First-principles data

rock-salt ScAs [Fm-3m], +2.4% biaxial strain in the (001) plane by r2SCAN → electronic DOS in a window of about ±0.2 eV centered on the Fermi energy 0.106 states/eV per atom, directionally averaged bare plasma frequency 2.370 eV, in-plane Drude plasma frequency 2.303 eV, Drude plasma frequency for light polarized along c 2.498 eV, orientationally averaged ρλ figure of merit 59.37 10⁻¹⁶ Ω m², in-plane ρλ product 62.39 10⁻¹⁶ Ω m²
AgBaAs [P-6m2] by PBEsol → electronic DOS in a window of about ±0.2 eV centered on the Fermi energy 0.116 states/eV per atom, mean magnitude of the group velocity on the Fermi surface 2.052 10⁵ m/s
hexagonal Cu2TaHf [No. 187] by r2SCAN → electronic DOS in a window of about ±0.2 eV centered on the Fermi energy 0.792 states/eV per atom, mean magnitude of the group velocity on the Fermi surface 3.050 10⁵ m/s, directionally averaged bare plasma frequency 4.555 eV, in-plane Drude plasma frequency 4.677 eV, Drude plasma frequency for light polarized along c 4.301 eV, orientationally averaged ρλ figure of merit 9.942 10⁻¹⁶ Ω m²
cubic Ag7Li [No. 225] by PBEsol → electronic DOS in a window of about ±0.2 eV centered on the Fermi energy 0.294 states/eV per atom, arithmetic mean of the Voigt and Reuss shear moduli 36.54 GPa, aggregate Young's modulus Y (VRH) 97.96 GPa, elastic modulus C11 128.9 GPa, elastic modulus C12 89.04 GPa, elastic modulus C44 54.83 GPa
tetragonal CuRuNb2 [No. 139] by revPBE → electronic DOS in a window of about ±0.2 eV centered on the Fermi energy 0.773 states/eV per atom, mean magnitude of the group velocity on the Fermi surface 4.489 10⁵ m/s
L10 CuAu, at 12 GPa by PBEsol → electronic DOS in a window of about ±0.2 eV centered on the Fermi energy 0.298 states/eV per atom, mean magnitude of the group velocity on the Fermi surface 10.59 10⁵ m/s, arithmetic mean of the Voigt and Reuss shear moduli 48.69 GPa, aggregate Young's modulus Y (VRH) 136.6 GPa, elastic modulus C11 282.8 GPa, elastic modulus C12 202.0 GPa [experimental value: CuAu (fcc, Fm-3m) at ambient pressure: Young's modulus 102.97 GPa (polycrystal)]
cubic SnAuLi2 [No. 216], at 4 GPa by TPSS → electronic DOS in a window of about ±0.2 eV centered on the Fermi energy 0.240 states/eV per atom, mean magnitude of the group velocity on the Fermi surface 10.97 10⁵ m/s
hexagonal ordered Ti0.5Zr0.5N [No. 187] by PBEsol → electronic DOS in a window of about ±0.2 eV centered on the Fermi energy 0.272 states/eV per atom, directionally averaged bare plasma frequency 4.436 eV, in-plane Drude plasma frequency 3.469 eV, Drude plasma frequency for light polarized along c 5.912 eV, orientationally averaged ρλ figure of merit 14.24 10⁻¹⁶ Ω m², in-plane ρλ product 23.01 10⁻¹⁶ Ω m²